Compound; Space group; Case; Functional; Remark; Result
barium lanthanum platinum oxide (BaLa₂PtO₅); P4/mbm; Zr_La center; r2SCAN with HSE06 band edges; further charges may be stable; "(-/+) defect level above the top of the valence band 2.74 eV; (-/+) defect level below the bottom of the conduction band 0.93 eV; (3-/-) defect level above the top of the valence band 2.87 eV; (3-/-) defect level below the bottom of the conduction band 0.80 eV"
Ca4Pu3TiN8; R-3m; -; r2SCAN; -; "magnetization 0.62 T; electron spin polarisation at ε_F 100 %"